Crystal  Symmetry  Method  Result
delta-niobium nitride  -  RPBE  unit cell volume 87.49 Å³; number of formula units Z 4; volume per atom 10.94 Å³
Mg$_{2}$ZrN$_{2}$  P$\bar{3}$m1  r²SCAN  unit-cell volume (5 atoms) 68.41 Å³
R8 germanium  R$\bar{3}$  r²SCAN  unit-cell volume (hexagonal axes) 501.8 Å³; number of atoms in the cell 24
CuW$_{3}$Te$_{2}$I$_{3}$  P$\bar{1}$  r2SCAN+rVV10  cell volume V 481.3 Å³; number of atoms in the cell 18
LiSr$_{2}$Mg  Pm$\bar{3}$m  r²SCAN  unit cell volume 607.2 Å³; number of atoms in the cell 16; volume per atom 37.95 Å³
Sr3Ga2  C2/c  r²SCAN  unit cell volume (20 atoms) 651.4 Å³; volume per atom 32.57 Å³
ordered Hg$_{0.5}$Cd$_{0.5}$Se  P$\bar{4}$m2  r2SCAN+rVV10  volume of the conventional unit cell 114.8 Å³; number of atoms in the cell 4
AgCuZnSiTe$_{4}$  I$\bar{4}$  HSE06+D3  conventional cell volume 431.5 Å³; number of formula units Z 2
cubic scandium oxide  -  r2SCANh  unit-cell volume 947.2 Å³; number of formula units Z 16
Li$_{2}$Hf(CN$_{2}$)$_{3}$  R$\bar{3}$c  r2SCANh  unit cell volume (hexagonal axes, 72 atoms) 821.5 Å³
C$_{12}$H$_{4}$P$_{2}$Se$_{2}$  P$\bar{1}$  rVV10  unit cell volume (40 atoms) 571.1 Å³
AgBiO$_{2}$  C2/m  LDA  volume of the unit cell 276.9 Å³; number of atoms in the cell 16
Bi$_{2}$CmO$_{4}$At  P4/mmm  r²SCAN  volume of the unit cell 156.8 Å³; number of atoms in the cell 8
TiPtSi  Pnma  r²SCAN  unit cell volume 177.0 Å³; number of atoms in the cell 12
Pb$_{4}$ZnS$_{4}$Se  R3m  r²SCAN  unit cell volume (hexagonal axes) 761.4 Å³; number of formula units Z 3
ZnCd3SeS2Te  Cm  Stillinger-Weber (force field)  unit cell volume (16 atoms) 420.2 Å³; volume per atom 26.26 Å³
TiNiPt$_{6}$  P4/mmm  r²SCAN  cell volume V 117.5 Å³; number of formula units Z 1
BaPbTi$_{2}$O$_{6}$  Amm2  RPBE  cell volume V (Z = 2) 279.0 Å³
NaCl-type barium oxide  -  HSE06  unit-cell volume 169.2 Å³; number of formula units Z 4; volume per atom 21.15 Å³
HfZrSi2  P21/c  PET-OMat-S (machine-learned potential)  unit cell volume 279.0 Å³; number of atoms in the cell 16
RbInS$_{2}$  I4/mcm  r²SCAN  conventional cell volume (16 atoms) 442.8 Å³
La3SmAl2  Pmc21  r²SCAN  unit-cell volume (12 atoms) 362.0 Å³
ordered CuBSTe$_{0.5}$Se$_{0.5}$  C2  HSE03+SOC  conventional cell volume 265.9 Å³; number of atoms in the cell 16
NbWB  Cmcm  r²SCAN  unit cell volume 154.9 Å³; number of atoms in the cell 12; volume per atom 12.91 Å³